DFT results

amorphous Sn59Al27In14 oxide
functional: DFT-r2SCAN
remark: a learned potential made the glass
low-frequency dielectric constant: 12.699

amorphous Ge23Se48Te29
functional: r2SCAN+rVV10
remark: a learned potential made the glass
ε_s: 13.4